Computed values

compound	space group	case	functional	remark	result
2H-molybdenum disulfide	-	Mg-on-Mo substitution	DFT-HSE06	further charges may be stable	(0/−1) defect level above the top of the valence band 0.26 eV; (0/−1) defect level below the bottom of the conduction band 1.20 eV; (−1/−2) defect level above the top of the valence band 0.95 eV; (−1/−2) defect level below the bottom of the conduction band 0.50 eV
monoclinic barium magnesium gallium nitride (BaMg₂Ga₂N₄)	Cm	-	DFT-HSE06	-	mean atomic volume 13.3 Å³ per atom
2H-copper scandium oxide	P6₃/mmc	Mg-on-Cu substitution	r2SCAN with HSE06 band edges	further charges may be stable	(+1/−1) defect level above the top of the valence band 2.55 eV; (+1/−1) defect level below the bottom of the conduction band 1.11 eV
monoclinic BaCaGeS₄	P2₁/m	positive charge carriers (holes)	HSE06 with spin–orbit coupling	-	Seebeck coefficient at 300 K and a carrier concentration of 1e+18 cm⁻³ 555 μV/K; Seebeck coefficient at 300 K and a carrier concentration of 1e+19 cm⁻³ 359 μV/K; Seebeck coefficient at 300 K and a carrier concentration of 1e+20 cm⁻³ 182 μV/K; Seebeck coefficient at 300 K and a carrier concentration of 1e+21 cm⁻³ 42 μV/K